First-principles data

Formula & Space group & Case & Method & Remark & Result \\
\hline
Ti$_2$GaC & R$\bar{3}$m & - & r²SCAN & - & mean Bader effective charge Q$_B$ of Ti 1.52 e; mean Bader effective charge Q$_B$ of Ga -0.98 e; mean Bader effective charge Q$_B$ of C -2.06 e \\
Fr$_2$Ga$_2$As$_2$O & C2/m & - & r2SCAN+rVV10 & - & EFG V$_{zz}$ (Fr) -14.1 ×10²¹ V/m²; electric field gradient asymmetry η at the francium nucleus 0.45; EFG V$_{zz}$ (Ga) 1.76 ×10²¹ V/m²; electric field gradient asymmetry η at the gallium nucleus 0.15; size of the Ga NMR quadrupolar coupling C$_Q$ 7.27 MHz; frequency of the uppermost Ga NQR line 3.65 MHz \\
LiCaCoH$_6$ & F$\bar{4}$3m & +2% equibiaxial strain in (110) & HSE06+BSE & - & index of refraction at 589 nm (excitons included) 2.037 \\
CaAu$_4$Ga$_2$Al & R$\bar{3}$m & - & r²SCAN & - & partial DOS of Ca 3d states at E$_F$ per eV and Ca atom 0.31; partial DOS of Au 5d states at E$_F$ per eV and Au atom 0.075; partial DOS of Ga 4s states at E$_F$ per eV and Ga atom 0.079; partial DOS of Ga 4p states at E$_F$ per eV and Ga atom 0.34; partial DOS of Al 3p states at E$_F$ per eV and Al atom 0.31 \\
Pm-3m ScAl3(100) on Amm2 BaTiO3(100) & - & - & r2SCAN+rVV10 & this method failed a lab check: work of separation & interface separation energy 2.35 J/m2 \\
Eu$_2$YbNbO$_6$ & P2$_1$/c & - & r²SCAN & - & on-site magnetic moment m_Eu 6.53 Bohr magnetons; on-site magnetic moment m_Yb -0.56 Bohr magnetons; on-site magnetic moment m_Nb 0.05 Bohr magnetons \\
V$_6$W$_5$Mo & Immm & - & r²SCAN & - & absorption cross section per unit volume of a small sphere in water from 400 to 700 nm 11 μm²/μm³; absorption cross section per unit volume of a small sphere in water from 700 to 1350 nm 4.7 μm²/μm³ \\
K$_3$Yb(PO$_4$)$_2$ & C2/m & - & r²SCAN & - & average Bader volume of K 19.0 Å^3; average Bader volume of Yb 12.3 Å^3; average Bader volume of P 2.8 Å^3; average Bader volume of O 16.5 Å^3 \\